First-principles data

Compound; Space group; Functional; Volume of the conventional unit cell (Z = 2) [Å³]
CuAlSe2; P42/m; r2SCAN; 210.6